Simulation summary

crystal; symmetry; functional; result
YNi2B2C; I4/mmm; MS2; "conventional cell volume (Z = 2) 127.8 Å³; volume per atom 10.65 Å³"
Cu2TiTe2; P-3m1, trigonal; HSE06+D3; "cell volume (5 atoms) 101.3 Å³; volume per atom 20.26 Å³"
InAlPAs; Pmm2, orthorhombic; PET-MAD-S 1.6 (machine-learned potential); "unit-cell volume 290.6 Å³; number of atoms in the cell 12"
LaAgZnGa2; F222, orthorhombic; MACE-MPA-0 (machine-learned potential); "conventional cell volume 417.7 Å³; number of formula units Z 4"
BaAuO2; R-3m; SevenNet-l3i5 (machine-learned potential); "volume of the conventional unit cell (hexagonal axes) 286.0 Å³; number of atoms in the cell 12"
CaPd2Zn9; I41/amd, tetragonal; r2SCAN; "cell volume 758.4 Å³; number of formula units Z 4"
Cs4BiNbBr12; R-3m, rhombohedral; PBE; "unit cell volume (hexagonal axes) 2249 Å³; number of formula units Z 3"
Sr2PdTl; Fm-3m, cubic; r2SCAN; unit cell volume (16 atoms) 471.5 Å³
LuAgTe2; P-3m1; PET-OMAD-S (machine-learned potential); "cell volume (Z = 1) 106.4 Å³; volume per atom 26.60 Å³"
MgCd2O3; P3m1; r2SCAN; volume of the conventional unit cell (Z = 1) 88.47 Å³
Sc2Rh4TlAl; P4/mmm; rev-vdW-DF2; "unit cell volume 128.1 Å³; number of formula units Z 1"
V5Mn4Fe; P4/mmm; r2SCAN; unit-cell volume (10 atoms) 132.5 Å³
Ge3SiO8; Pmmm; r²SCAN+rVV10; "volume of the conventional unit cell 107.8 Å³; number of atoms in the cell 12"
Tb2Pt9Ge3; C2/c; r2SCAN; unit-cell volume (Z = 4) 939.7 Å³
ZrTaCuGeSi2Se; P4/nmm, tetragonal; r2SCAN; "volume of the unit cell (14 atoms) 228.2 Å³; volume per atom 16.30 Å³"
Sc2Tc2C3; C2/m; r2SCAN; "volume of the conventional unit cell 176.8 Å³; number of formula units Z 2; volume per atom 12.63 Å³"